Within PET-OMAD-S (machine-learned potential), MgGaTe2I (space group #10) is found to have a cell volume V (Z = 1) of 153.7 Å³ and a volume per atom of 30.75 Å³.